Simulation summary

Mg2ZnCd2HgTe6 [Cm] by HSE06 → cell volume V (24 atoms) 809.1 Å³, volume per atom 33.71 Å³
TaMnCo2Sb2 [P-4m2] by r2SCAN → cell volume V 102.9 Å³, number of atoms in the cell 6
GeSi5C6 [Cm] by GFN1-xTB (tight binding) → cell volume V (Z = 2) 274.3 Å³, volume per atom 11.43 Å³
Pd4AgGa [C2/m] by r2SCAN → cell volume V (Z = 2) 182.0 Å³
AgAl3 [I4/mmm] by PET-OMat-S (machine-learned potential) → cell volume V (8 atoms) 136.0 Å³
SrCd2As2O8 [R-3] by r2SCAN → cell volume V (hexagonal axes) 497.4 Å³, number of atoms in the cell 39
In2Al2As3Sb [Cm] by r2SCAN → cell volume V 432.6 Å³, number of atoms in the cell 16, volume per atom 27.04 Å³
Li4MnO4 [Cmcm] by PBE+U → cell volume V (Z = 4) 356.8 Å³
SrSnSe2Te [R3m] by rVV10 → cell volume V (hexagonal axes) 465.3 Å³, number of atoms in the cell 15
Sn5S2Se3 [C2/m] by LAK → cell volume V (20 atoms) 583.7 Å³
Al5PSb4 [R3m] by PBE → cell volume V (hexagonal axes) 847.7 Å³, number of atoms in the cell 30
Li2Nb4O11 [C2/c] by r2SCANh → cell volume V (68 atoms) 814.0 Å³